Calculated properties

Within r²SCAN+rVV10, Zr3Bi2Sb in Cmcm is found to have a L* (CIELAB colour) of 76, a CIELAB a* (+ red, − green) of 0.00, a CIELAB b* (+ yellow, − blue) of 3 and a chroma in the CIE L*a*b* colour space of 3. Within the Boltzmann equation for a metal (on r²SCAN's electron-phonon coupling, with PBEsol's spin-orbit correction), MgAg6Sn in Pmm2 (spin-orbit: if heavy) is found to have a phonon-limited electrical resistivity at 300 K (r2SCAN, including any spin-orbit correction) of 8.65 μΩ-cm, a phonon-limited resistivity at 300 K along the most conductive direction (r2SCAN, with any spin-orbit correction) of 6.58 μΩ-cm, a resistivity along the most resistive direction divided by that along the least resistive (r²SCAN, any spin-orbit correction included) of 1.80, a r2SCAN electron mean free path at 300 K, including any spin-orbit correction of 14.3 nm, a Drude scattering time τ at 300 K of 12.1 fs and a r2SCAN resistivity of a square wire of width 8 nm at 300 K, including any spin-orbit correction of 16.2 μΩ-cm. Within r²SCAN+D4, Bi2O3 in Pnma is found to have a ΔH_f of -1.29 eV per atom. Experiment gives Bi2O3 (P21/c) a formation enthalpy of -138 kcal/mol (298 K). The (101) surface of BiZn2O2(PO4) in Pnma was studied in DFT (r2SCAN) (remark: perhaps lowered by a distortion), where its surface energy γ equals 0.76 J/m². Sulfur at the oxygen position in C12H6Li2O4 in P2_1/c (Wyckoff position 4e at (0.08, 0.04, 0.69), chemical potentials fixed by the host's decomposition products) was studied in r²SCAN+rVV10 with HSE06 band edges, where its E_form at the VBM (q = +1) equals 1.36 eV and its E_form at the VBM (q = 0) equals 1.02 eV. ScTaCoSi2 in C2/m ((010)-plane biaxial strain: +1%) was studied in DFT (r2SCAN), where its computed band-gap energy equals 0.00 eV. Within HSE06+SOC, holes in BaAg2Se2 in P-3m1 is found to have a maximum power factor per unit relaxation time (PF/τ) for Seebeck magnitudes ≥ 100 μV/K at 300 K of 6.4 ×10¹⁰ W/(m K² s). Within hybrid DFT (HSE06), Ag7Al in Fmmm is found to have a lowest optical phonon frequency at Γ (imaginary shown as negative) of 54.54 1/cm.